We ran r²SCAN on CeRh2Si in No. 63 and found that its Drude plasma frequency is 2.51 eV, its rms electron group velocity at E_F is 1.96 ×10⁵ m/s, its λ × ρ_0 is 21.7 ×10⁻¹⁶ Ω m², its ħω_p,min is 2.07 eV, its ω_p,max is 2.83 eV and its product of resistivity and electron mean free path along the most favourable axis is 18.8 ×10⁻¹⁶ Ω m².
When CaAs2 in Cmcm is calculated with r²SCAN, the Drude plasma frequency is 4.43 eV, the rms electron group velocity at E_F is 9.94 ×10⁵ m/s, the λ × ρ_0 is 30.6 ×10⁻¹⁶ Ω m², the ħω_p,min is 0.92 eV, the ω_p,max is 6.13 eV and the product of resistivity and electron mean free path along the most favourable axis is 17.3 ×10⁻¹⁶ Ω m².
We ran r²SCAN on Pt7GaGe2 in No. 139 and found that its Drude plasma frequency is 4.06 eV, its rms electron group velocity at E_F is 5.00 ×10⁵ m/s, its λ × ρ_0 is 16.3 ×10⁻¹⁶ Ω m², its ħω_p,min is 3.91 eV, its ω_p,max is 4.33 eV and its product of resistivity and electron mean free path along the most favourable axis is 13.6 ×10⁻¹⁶ Ω m².
We ran r²SCAN on CaRh2Ga5 in No. 71 and found that its Drude plasma frequency is 4.60 eV, its rms electron group velocity at E_F is 6.20 ×10⁵ m/s, its λ × ρ_0 is 15.1 ×10⁻¹⁶ Ω m², its ħω_p,min is 3.86 eV, its ω_p,max is 5.55 eV and its product of resistivity and electron mean free path along the most favourable axis is 10.7 ×10⁻¹⁶ Ω m².
When SrCu2Al2 in No. 129 is calculated with r²SCAN, the Drude plasma frequency is 5.30 eV, the rms electron group velocity at E_F is 6.70 ×10⁵ m/s, the λ × ρ_0 is 12.4 ×10⁻¹⁶ Ω m², the ħω_p,min is 4.42 eV, the ω_p,max is 5.68 eV and the product of resistivity and electron mean free path along the most favourable axis is 10.3 ×10⁻¹⁶ Ω m².
We ran r²SCAN on HfTa2Ir9 in No. 123 and found that its Drude plasma frequency is 5.01 eV, its rms electron group velocity at E_F is 5.84 ×10⁵ m/s, its λ × ρ_0 is 12.6 ×10⁻¹⁶ Ω m², its ħω_p,min is 4.61 eV, its ω_p,max is 5.20 eV and its product of resistivity and electron mean free path along the most favourable axis is 11.8 ×10⁻¹⁶ Ω m².
We ran r2SCAN+rVV10 on FrPtSb in No. 14 and found that its Drude plasma frequency is 1.31 eV, its rms electron group velocity at E_F is 2.92 ×10⁵ m/s, its λ × ρ_0 is 92.0 ×10⁻¹⁶ Ω m², its ħω_p,min is 0.80 eV, its ω_p,max is 1.54 eV and its product of resistivity and electron mean free path along the most favourable axis is 71.2 ×10⁻¹⁶ Ω m².
When ordered Hf3In0.25Al0.75 in No. 123 is calculated with r²SCAN, the Drude plasma frequency is 3.21 eV, the rms electron group velocity at E_F is 3.23 ×10⁵ m/s, the λ × ρ_0 is 16.3 ×10⁻¹⁶ Ω m², the ħω_p,min is 3.10 eV, the ω_p,max is 3.26 eV and the product of resistivity and electron mean free path along the most favourable axis is 15.6 ×10⁻¹⁶ Ω m².